Calculated properties

| Compound | Symmetry | Functional | Remark | Net magnetic moment per formula unit [μB] |
|---|---|---|---|---|
| PdAg$_3$YO$_4$ | R3 | r2SCAN meta-GGA | - | 0.00 |
| Al$_2$PdCuZr$_2$ | C2/m | HISS | another spin order may be lower | 2.31 |
| BaPb3Te4 | Cmmm | r²SCAN+rVV10 | - | 0.00 |
| cubic spinel V$_2$MgO$_4$ | - | LDA (VWN) | not the ground state | 3.50 |
| CrAg$_5$F$_8$ | R$\bar{3}$m | PBE+U | another spin order may be lower | 3.00 |
| GaHf2NTe2 | P-3m1 | r2SCAN meta-GGA | - | 0.00 |
| URuGa5 | P4/mmm | DFT (PBEsol) | - | 0.00 |
| TaIrTe | F$\bar{4}$3m | r2SCAN meta-GGA | - | 0.00 |
| Y$_3$N | I4/mmm | r2SCAN meta-GGA | - | 0.00 |
| In$_5$RhYb | P4/mmm | r2SCAN meta-GGA | - | 0.00 |
| Sn$_6$InZnCo$_{12}$MnZr$_7$ | Imm2 | r2SCAN meta-GGA | the magnetic order is undecided | 0.00 |
| Zr$_6$CrBr$_{12}$ | R$\bar{3}$ | r2SCAN meta-GGA | - | 0.00 |
| Be$_2$VTiSi$_2$ | P$\bar{3}$m1 | r2SCAN meta-GGA | the magnetic order is undecided | 0.00 |
| Bi$_2$La$_4$O$_9$ | P1 | r2SCAN meta-GGA | - | 0.00 |
| InCu$_4$Fe | F$\bar{4}$3m | DFT-LDA | not the ground state | 2.79 |
| Al$_4$CuCo$_3$ | P3m1 | MS-B86bl | another spin order may be lower | 4.44 |
| PbTl$_2$Sr | P4/mmm | DFT (PBEsol) | - | 0.00 |
| Th7Co4Ge2Si7 | Pm | r2SCAN meta-GGA | - | 0.00 |
| Fe2OsBe2Si3 | P4/mmm | r2SCAN meta-GGA | the magnetic order is undecided | 0.00 |
| EuGe2-type SrGe$_2$ | - | DFT (PBE) | - | 0.00 |
| Rh2MnAl | Fm-3m | r2SCAN meta-GGA | - | 0.00 |
| PdCoTl$_2$F$_6$ | P4/mmm | r²SCAN+U | - | 0.00 |
| Zr$_5$HgSe$_4$ | R3m | r2SCAN meta-GGA | - | 0.00 |
| CsCa2Cl5 | Cmmm | r²SCAN+rVV10 | - | 0.00 |